First-principles data

## CrFe$_{2}$Ir (I4/mmm)
r2SCAN results
absorption of a small sphere in water (400 to 700 nm): 8.5 μm²/μm³
absorption of a small sphere in water (700 to 1350 nm): 4.1 μm²/μm³

## SrPd$_{3}$Zn$_{2}$ (P6/mmm)
r2SCAN results
shear modulus: 48.6 GPa
Young's modulus: 126 GPa
Poisson ratio: 0.30
density: 8.16 g/cm³
hydrostatic bulk modulus: 103 GPa
universal anisotropy index: 0.04